Calculated properties

* C₅H₆O₆U (space group P2₁/c), (10-1) facet, terminated by a half-occupied layer of O over H (out of HCO₂), O (out of UH₂C₃O₂), a half-occupied layer of H, UH₂C₃O (out of UH₂C₃O₂), CO, CO₂ (out of HCO₂), H, a half-occupied layer of O and H: r²SCAN+rVV10 surface energy γ 0.4 J/m2
* arsenic selenide (As₂Se₃) (space group P2₁/m), (20-1) facet: r²SCAN+D4 surface energy γ 0.2 J/m2
* V₅Ga₂C₃ (space group R-3m), (01-12) facet: DFT-r2SCAN surface energy γ 2.0 J/m2
* SrZnOTe (space group Cmc2₁), (100) facet, 8.5 Å film: DFT-HSE06 surface energy γ 0.4 J/m2
* ThNi₂Si₂ (space group I4/mmm), (103) facet, no spin: DFT-r2SCAN surface energy γ 1.5 J/m2